| compound | space group | functional | bulk modulus [GPa] | experiment |
|---|---|---|---|---|
| LaB6 (lanthanum hexaboride) | Pm-3m, cubic | r²SCAN0 | 186 | bulk modulus = 170 GPa (single crystal, 200 K, ultrasonic) |
| RhSbSe3 | Pnma, orthorhombic | r²SCAN | 45 | - |
| La-Ni-Ir compound La4NiIr2 | C2/m, monoclinic | r²SCAN | 53 | - |
| ZnWN2 | P63/mmc | r²SCAN | 289 | - |
| Sc-Pd-Au-Zn compound Sc4PdAu2Zn | R-3m, rhombohedral | r²SCAN | 108 | - |
| Li2Ca3Mg4C6P5 | R3m | r²SCAN | 79 | - |
| La2SiO4(CN2) | P-1, triclinic | r²SCAN | 93 | - |
| BaZnBe2(BO3)2F2 | P-3, trigonal | r²SCAN | 109 | - |
| TmAl | Pbcm | r²SCAN | 72 | - |
| Co-Pt-Cu compound CoPt3Cu2 | Pmm2, orthorhombic | EAM (force field) | 189 | - |
| Y-Pd-Ga compound Y3Pd7Ga4 | C2/m, monoclinic | r²SCAN | 124 | - |
| Hf-Ag-Zn compound HfAg4Zn5 | P4/mmm, tetragonal | r²SCAN | 109 | - |